First-principles data

We ran r²SCAN+rVV10 on a tetragonal RuO$_2$(100)/orthorhombic CaSnO$_3$(100) stack and found that its closest atomic contact across the interface is 1.96 angstrom and its interface dipole Δ is 0.76 eV.
We ran r²SCAN+rVV10 on K$_3$Pr$_2$HoTe$_6$ (potassium praseodymium holmium telluride) (C2/m, No. 12) (remark: 4f levels left out) and found that its convex hull distance ΔE$_{hull}$ is 4 meV atom⁻¹, its theoretical density is 5.05 g/cc and its formation energy with SOC is -1.648 eV/atom.
When Cu2GaAlSe4 (I-4) is calculated with r2SCAN, the theoretical density is 5.16 g/cc, the energy relative to the most stable decomposition products is 1 meV atom⁻¹ and the cohesive energy is 3.70 eV/atom.
We ran r²SCAN+rVV10 on a cubic LaSb(100)/cubic SrTiO$_3$(110) stack and found that its closest atomic contact across the interface is 2.26 angstrom and its interface dipole Δ is -0.129 eV.